DFT results

Cr4MnS8Zn (F-43m) was studied in r2SCAN, with faces that a learned potential relaxed and DFT didn't, where its E_f (5 nm NP, from slabs relaxed by MLIP, not DFT) equals -0.939 eV per atom.

Mg2Te3Zn (Cc) was studied in r2SCAN+rVV10, with faces that a learned potential relaxed and DFT didn't, where its E_f (5 nm NP, from slabs relaxed by MLIP, not DFT) equals -0.732 eV per atom.